LaAg$_2$Al$_2$ (P4/nmm, no. 129) | DFT (r2SCAN) | Ag–Al nearest-neighbor distance: 2.58 angstrom | La–Ag nearest-neighbor distance: 3.40 angstrom
LaYCuAg (F$\bar{4}$3m, no. 216) | DFT (r2SCAN) | La–Ag nearest-neighbor distance: 3.16 angstrom | La–Cu nearest-neighbor distance: 3.16 angstrom | Y–Cu nearest-neighbor distance: 3.16 angstrom
LaOsO5 (C2/c) | DFT (r2SCAN) | Os–O nearest-neighbor distance: 1.77 angstrom | La–O nearest-neighbor distance: 2.38 angstrom
Zr$_4$PdPt (Cmmm, no. 65) | DFT (r2SCAN) | Zr–Pd nearest-neighbor distance: 2.89 angstrom | Zr–Pt nearest-neighbor distance: 2.90 angstrom
Ta6S (P-1) | DFT (r2SCAN) | Ta–S nearest-neighbor distance: 2.44 angstrom | minimum Ta–Ta interatomic distance: 2.62 angstrom
Cs$_2$CuBrCl$_3$ (I4mm, no. 107) | r2SCAN+U+rVV10 | Cu–Cl nearest-neighbor distance: 2.28 angstrom | Cu–Br nearest-neighbor distance: 2.44 angstrom | Cs–Cl nearest-neighbor distance: 3.41 angstrom
Cs$_4$GeBr$_6$ (R$\bar{3}$c, no. 167) | r2SCAN+rVV10 | Ge–Br nearest-neighbor distance: 2.85 angstrom | Cs–Br nearest-neighbor distance: 3.52 angstrom
CaMg$_2$Au$_4$In (R$\bar{3}$m, no. 166) | DFT (r2SCAN) | Mg–Au nearest-neighbor distance: 2.81 angstrom | Au–In nearest-neighbor distance: 2.82 angstrom | Ca–Au nearest-neighbor distance: 3.06 angstrom